Simulation summary

YTiInGa (F-43m), on the lattice of YScInGa | PBEsol+DMFT | coefficient of the T-linear term in the electronic heat capacity 28.704 mJ/(mol K²)
Hf<sub>2</sub>Ti<sub>2</sub>CrN<sub>4</sub> (Cm) | PBEsol+DMFT | coefficient of the T-linear term in the electronic heat capacity 18.432 mJ/(mol K²)
Cd<sub>2</sub>WVN<sub>4</sub> (P-6m2), on the lattice of Cd2WMoN4 | PBEsol+DMFT | coefficient of the T-linear term in the electronic heat capacity 17.808 mJ/(mol K²)
ReRh<sub>2</sub> (Immm) | PBEsol+DMFT | coefficient of the T-linear term in the electronic heat capacity 5.835 mJ/(mol K²)
Zr<sub>2</sub>NiCu(001) (P2<sub>1</sub>/m), 5.9 Å film | PBEsol+DMFT | coefficient of the T-linear term in the electronic heat capacity 11.480 mJ/(mol K²)
Ca<sub>2</sub>Pd<sub>4</sub>AgSb<sub>3</sub> (P-4m2) | PBEsol+DMFT | coefficient of the T-linear term in the electronic heat capacity 12.06 mJ/(mol K²)
HfNbSnS6 (Cm) | PBEsol+DMFT | coefficient of the T-linear term in the electronic heat capacity 6.345 mJ/(mol K²)
V2Mo2S4TeSe3 (Pm) | PBEsol+DMFT | coefficient of the T-linear term in the electronic heat capacity 33.19 mJ/(mol K²)
CoCu<sub>8</sub>(110) (I4/mmm), 10.6 Å film | PBEsol+DMFT | coefficient of the T-linear term in the electronic heat capacity 31.077 mJ/(mol K²)
ZrCr<sub>2</sub>Se<sub>8</sub> (P-3m1) | PBEsol+DMFT | coefficient of the T-linear term in the electronic heat capacity 5.27 mJ/(mol K²)
1T-niobium(IV) telluride (NbTe2) | PBEsol+DMFT | coefficient of the T-linear term in the electronic heat capacity 5.817 mJ/(mol K²); vs experiment: NbTe2 (C2/m): Sommerfeld coefficient = 3 mJ/(mol K²)
NbSiAs (P4/nmm) | PBEsol+DMFT | coefficient of the T-linear term in the electronic heat capacity 1.227 mJ/(mol K²)
Sc2Ni2Zn (Immm), at 2 GPa | PBEsol+DMFT | coefficient of the T-linear term in the electronic heat capacity 7.920 mJ/(mol K²)
Ti<sub>3</sub>CrC<sub>4</sub> (R-3m) | PBEsol+DMFT | coefficient of the T-linear term in the electronic heat capacity 6.528 mJ/(mol K²)
CoW (Pm-3m) | PBEsol+DMFT (remark: not the ground state) | coefficient of the T-linear term in the electronic heat capacity 15.126 mJ/(mol K²)
CrIr3 (P63/mmc), +2.25% uniaxial strain along [0001], other dimensions held | PBEsol+DMFT | coefficient of the T-linear term in the electronic heat capacity 12.092 mJ/(mol K²)